Computed values

According to PET-OMat-S (machine-learned potential), beta-manganese dioxide (remark: not the ground state) has a volume of the unit cell of 58.58 Å³ and a number of atoms in the cell of 6.

According to PET-OMat-S+D3(BJ) (machine-learned potential), wurtzite indium arsenide has a unit cell volume (Z = 2) of 114.4 Å³.